Computed values

TiRh3 (Pm-3m) was studied in B3LYP, where its Debye temperature equals 492 K. In the lab, it shows a Debye temperature of 526 K (calorimetric).
Within DFT-r2SCAN, La2Ir3AuAs4 (P-4m2) is found to have a resistivity times mean free path along worst axis of 32.8 ×10⁻¹⁶ Ω m² and a spin polarisation of current of 10 %.
Ba3Gd4O9 (R3) was studied in DFT-r2SCAN, where its electron effective mass equals 0.76 electron masses.
Within DFT-r2SCAN, Y4NS2 (R-3m) is found to have a states at the Fermi level of 0.27 per eV per atom.
Within DFT-r2SCAN, MgHfO3 (R-3) is found to have a formation energy of -3.41 eV per atom.
Lithium at an interstitial site (Li_i) in Rb2ZnH4 (Pnma) (equilibrated with the crystal's decomposition phases) was studied in r²SCAN with HSE06 band edges, where its formation energy with Fermi level at valence band top (charge +1) equals -2.13 eV, its formation energy with Fermi level at valence band top (charge 0) equals 2.04 eV and its formation energy with Fermi level at valence band top (charge -1) equals 7.43 eV.
zinc silicon nitride (P3m1) was studied in DFT-PBEsol (remark: without LO-TO splitting), where its highest zone-center phonon equals 1005 cm⁻¹.
Na2TeF6 (P312) was studied in DFT-PBEsol, where its onset of strong absorption (10 per μm) equals 4.007 eV, its reflectance at 589 nm equals 6.763 %, its refractive index at 589 nm equals 1.703, its extinction coefficient at 589 nm equals 0.000, its refractive index at 193 nm equals 1.683 and its extinction coefficient at 193 nm equals 0.116.